Computed values

- CaB6O10 (No. 14): r2SCAN phonon contribution to the entropy (T = 50 K) 12 J/(mol K), phonon contribution to the entropy (T = 100 K) 46 J/(mol K), phonon contribution to the entropy (T = 200 K) 122 J/(mol K), phonon contribution to the entropy (T = 298 K) 196 J/(mol K), phonon contribution to the entropy (T = 600 K) 388 J/(mol K), phonon contribution to the entropy (T = 1000 K) 571 J/(mol K)
- Cr2CoNi6 (Fmmm): r2SCAN hull distance 74 meV per atom, cohesive energy Ec 4.33 eV atom⁻¹, total density of states (TDOS) at EF 1.02 per eV per atom, γ_bare 21.60 mJ/(mol K²), D_calc 8.64 g/cm3
- TiPt4Al (Cmmm), +3% biaxial strain in the (001) plane: PBEsol+DMFT electronic specific heat coefficient 6.462 mJ/(mol K²)
- Ga3Nb2Sc4N3 (No. 15): r2SCAN hull distance 123 meV per atom, cohesive energy Ec 5.56 eV atom⁻¹, total density of states (TDOS) at EF 0.23 per eV per atom, γ_bare 6.5 mJ/(mol K²), D_calc 5.66 g/cm3
- Ba2Pt6SiB (R-3m): r2SCAN hull distance 46 meV per atom, cohesive energy Ec 5.67 eV atom⁻¹, total density of states (TDOS) at EF 0.33 per eV per atom, γ_bare 7.7 mJ/(mol K²), D_calc 12.91 g/cm3, E_form (SOC) -0.725 eV atom⁻¹
- Ag3CuLa3 (No. 44): r2SCAN hull distance 24 meV per atom, cohesive energy Ec 3.71 eV atom⁻¹, total density of states (TDOS) at EF 0.76 per eV per atom, γ_bare 12.53 mJ/(mol K²), D_calc 7.27 g/cm3
- VY2PO8 (No. 119): PBEsol direction-averaged optical dielectric constant 3.845, isotropically averaged linear thermal expansion coefficient (TEC) at room temperature 4.206 ppm/K, in-plane (⊥ c) coefficient of linear thermal expansion at room temperature 3.205 ppm/K, αc at room temperature 6.208 ppm/K, Grüneisen coefficient at a temperature of 300 K 0.737, heat capacity at constant pressure (300 K) 212.6 J/(mol K)
- SnAlZn11 (No. 12): r2SCAN hull distance 91 meV per atom, cohesive energy Ec 1.68 eV atom⁻¹, total density of states (TDOS) at EF 0.27 per eV per atom, γ_bare 8.5 mJ/(mol K²), D_calc 6.99 g/cm3, E_form (SOC) 0.093 eV atom⁻¹
- RhTiMg (No. 129): r2SCAN hull distance 0.0 meV per atom, cohesive energy Ec 4.55 eV atom⁻¹, total density of states (TDOS) at EF 0.50 per eV per atom, γ_bare 3.54 mJ/(mol K²), D_calc 5.97 g/cm3
- Al2InP2Sb (No. 8): PET-OMAD-S (machine-learned potential) wavenumber of the lowest-lying optical phonon at the Brillouin zone centre (negative if imaginary) 63.46 cm^-1, isotropically averaged linear thermal expansion coefficient (TEC) at room temperature 3.655 ppm/K, Grüneisen coefficient at a temperature of 300 K 0.477, heat capacity at constant pressure (300 K) 132.66 J/(mol K), S(298.15 K) 177.54 J/(mol K)
- InPd6Ca2B (No. 12): r2SCAN hull distance 95 meV per atom, cohesive energy Ec 4.34 eV atom⁻¹, total density of states (TDOS) at EF 0.34 per eV per atom, γ_bare 8.0 mJ/(mol K²), D_calc 7.44 g/cm3
- AgIn2 with 6/16 substitution of In atoms by Pb: r2SCAN ΔV/V on formation from the elements -2.55 %, formation enthalpy -0.00632 eV/atom, energy above the convex hull of competing phases 0.029 eV/atom
- AlAu4Ba2Si3 (No. 115): r2SCAN hull distance 66 meV per atom, cohesive energy Ec 4.06 eV atom⁻¹, total density of states (TDOS) at EF 0.38 per eV per atom, γ_bare 9.0 mJ/(mol K²), D_calc 9.06 g/cm3, E_form (SOC) -0.549 eV atom⁻¹
- NiCuAs (P4/nmm): PBEsol+DMFT electronic specific heat coefficient 5.097 mJ/(mol K²)
- Bi2O2(SeO4) (Ccce): r2SCAN phonon contribution to the entropy (T = 50 K) 27.9 J/(mol K), phonon contribution to the entropy (T = 100 K) 75.6 J/(mol K), phonon contribution to the entropy (T = 200 K) 159.3 J/(mol K), phonon contribution to the entropy (T = 298 K) 225.0 J/(mol K), phonon contribution to the entropy (T = 600 K) 361.8 J/(mol K), phonon contribution to the entropy (T = 1000 K) 470.7 J/(mol K)
- SnCaBa (No. 129): r2SCAN phonon contribution to the entropy (T = 50 K) 26.7 J/(mol K), phonon contribution to the entropy (T = 100 K) 62.4 J/(mol K), phonon contribution to the entropy (T = 200 K) 108.6 J/(mol K), phonon contribution to the entropy (T = 298 K) 137.4 J/(mol K), phonon contribution to the entropy (T = 600 K) 189.0 J/(mol K), phonon contribution to the entropy (T = 1000 K) 227.1 J/(mol K)
- AuNiCa4 (No. 15): r2SCAN hull distance 64 meV per atom, cohesive energy Ec 3.05 eV atom⁻¹, total density of states (TDOS) at EF 0.56 per eV per atom, γ_bare 7.86 mJ/(mol K²), D_calc 4.04 g/cm3, E_form (SOC) -0.320 eV atom⁻¹
- Al6AsN5 (No. 157): PET-OMAD-S (machine-learned potential) isotropically averaged linear thermal expansion coefficient (TEC) at room temperature 3.735 ppm/K, Grüneisen coefficient at a temperature of 300 K 0.777, heat capacity at constant pressure (300 K) 205.7 J/(mol K), S(298.15 K) 165.7 J/(mol K)
- PdScP (No. 189): r2SCAN hull distance 17 meV per atom, cohesive energy Ec 5.16 eV atom⁻¹, total density of states (TDOS) at EF 0.12 per eV per atom, γ_bare 0.87 mJ/(mol K²), D_calc 6.37 g/cm3
- NiIr3La2P4 (No. 115), +2.4% shear strain between [110] and [001]: PBEsol+DMFT (remark: doubtful: the cells may differ in a second way, such as a distortion that only some of them made, so their differences needn't come from the stated change) electronic specific heat coefficient 13.06 mJ/(mol K²)
- TiAl2 (Cmmm): r2SCAN+DMFT at 600 K with a fixed double counting magnetic-ion PDOS normalized to the total DOS at the poorer DMFT gap edge (0 when the gap is absent or determined by a wide band) 0.00 %, electronic heat capacity coefficient by DMFT 2.79 mJ/(mol K²)
- Mn2YSr3O8 (No. 38): r2SCAN+U hull distance 26 meV per atom, total density of states (TDOS) at EF 0.05 per eV per atom, γ_bare 1.7 mJ/(mol K²), D_calc 5.45 g/cm3
- AuSn with 5/10 substitution of Sn atoms by Ga: r2SCAN ΔV/V on formation from the elements 1.79 %, formation enthalpy -0.183 eV/atom, energy above the convex hull of competing phases 0.022 eV/atom
- Ru5CoHf2B2 (No. 127): r2SCAN hull distance 0.0 meV per atom, cohesive energy Ec 6.70 eV atom⁻¹, total density of states (TDOS) at EF 0.40 per eV per atom, γ_bare 9.5 mJ/(mol K²), D_calc 12.01 g/cm3, E_form (SOC) -0.566 eV atom⁻¹